DFT results

1. triclinic WSeBr (P-1, No. 2): r2SCAN+rVV10 unit cell volume (12 atoms) 270.8 Å³
2. monoclinic KNaPt(CN)4·3H2O (Cc, No. 9): r2SCAN+rVV10 volume of the conventional unit cell 988.8 Å³, number of formula units Z 4, volume per atom 12.36 Å³
3. monoclinic Bi3InNb12O36 (Cm, No. 8): r2SCANh unit-cell volume (Z = 2) 1315 Å³
4. orthorhombic GaAlB2As4 (Ima2, No. 46): HSE06 unit cell volume 578.6 Å³, number of formula units Z 4
5. tetragonal NaSr2LaTi4O12 (P-42m, No. 111): PBE unit cell volume 240.4 Å³, number of atoms in the cell 20
6. orthorhombic ScIn3AlN5 (Imm2, No. 44): MACE-MPA-0 (machine-learned potential) unit cell volume (20 atoms) 290.7 Å³
7. tetragonal ScFe2CoC (P4/mmm, No. 123): HSE06 volume of the conventional unit cell 63.41 Å³, number of formula units Z 1, volume per atom 12.68 Å³
8. monoclinic Ti2Ta2W2C3 (C2/m, No. 12): r2SCAN volume of the conventional unit cell 234.2 Å³, number of atoms in the cell 18, volume per atom 13.01 Å³
9. monoclinic FeCu2 (P2_1/m, No. 11): PET-OMat-S (machine-learned potential) (remark: not the ground state) unit cell volume 70.89 Å³, number of formula units Z 2
10. tetragonal ScMg2ZrAg2Au2 (P-4m2, No. 115): r2SCAN unit cell volume (8 atoms) 149.3 Å³
11. trigonal CdGeN2 (P3m1, No. 156): PET-MAD-S 1.6 (machine-learned potential) volume of the conventional unit cell (Z = 1) 54.22 Å³, volume per atom 13.55 Å³
12. orthorhombic Nb4Mn5Fe3 (Amm2, No. 38): PBE cell volume V 316.6 Å³, number of formula units Z 2, volume per atom 13.19 Å³
13. tetragonal LiSi8 (I-42m, No. 121): r2SCAN cell volume V 330.1 Å³, number of formula units Z 2
14. orthorhombic IrIn4 (Fmmm, No. 69): mBEEF cell volume (Z = 4) 483.6 Å³, volume per atom 24.18 Å³
15. Au2S (Pn-3m): r2SCAN unit-cell volume (Z = 2) 147.1 Å³, volume per atom 24.52 Å³
16. orthorhombic Al2GaN3 (Immm, No. 71): PBEsol unit cell volume (Z = 2) 104.0 Å³, volume per atom 8.669 Å³
17. B2 TiAl: LDA unit cell volume (2 atoms) 30.42 Å³
18. tetragonal Pt6Zn2N (P4/mmm, No. 123): r2SCAN unit cell volume (9 atoms) 130.6 Å³, volume per atom 14.51 Å³
19. tetragonal K2InH5 (P4/mmm, No. 123): HISS unit cell volume 142.6 Å³, number of atoms in the cell 8
20. triclinic Ba8Sn3GeP8 (P1, No. 1): PBEsol unit cell volume 605.2 Å³, number of formula units Z 1, volume per atom 30.26 Å³
21. monoclinic In7GaO12 (C2/c, No. 15): r2SCAN cell volume 1014 Å³, number of formula units Z 4, volume per atom 12.67 Å³
22. rhombohedral SrNi2Ge (R-3m, No. 166): r2SCAN volume of the conventional unit cell (hexagonal axes, Z = 3) 228.4 Å³, volume per atom 19.03 Å³
23. rhombohedral BaTl2As2 (R-3m, No. 166): r2SCAN unit-cell volume (hexagonal axes, 15 atoms) 481.7 Å³, volume per atom 32.11 Å³
24. cubic Al4Sb3As (P-43m, No. 215): PBEsol cell volume 219.9 Å³, number of formula units Z 1